1. TaPd3 on Si(111): r2SCAN with HSE06 band edges (remark: this method failed its lab check) E$_c$ − E$_F$ at the interface 0.59 eV, E$_F$ − E$_v$ at the interface 0.52 eV
2. Hf3Rh5 on CdS(10-10): r2SCAN with HSE06 band edges (remark: this method failed its lab check) E$_c$ − E$_F$ at the interface 0.20 eV, E$_F$ − E$_v$ at the interface 1.96 eV
3. Yb/InGaP$_2$(001) stack: r2SCAN with HSE06 band edges (remark: this method failed a lab check: a barrier's change between two contacts on one III–V crystal; this method failed a lab check: a barrier's change between two nitrides or other such compounds on Si or Ge) E$_c$ − E$_F$ at the interface 0.29 eV, E$_F$ − E$_v$ at the interface 1.44 eV
4. Zr5Si3 on Si(110), with segregated Al: r2SCAN with HSE06 band edges (remark: this method failed its lab check) E$_c$ − E$_F$ at the interface 0.61 eV, E$_F$ − E$_v$ at the interface 0.51 eV